Within r²SCAN+rVV10, face-centered cubic Pt(110) deposited on pyrite-type PdSb<sub>2</sub>(110), fit 2 is found to have an ideal work of separation (W<sub>sep</sub>) of 3.37 J/m², a shortest interfacial contact distance of 2.53 Å and a contact potential of 0.873 eV.

Within r²SCAN+rVV10 and r²SCAN, rock-salt RbH (#225) is found to have a mean longitudinal optical phonon energy of 95 meV.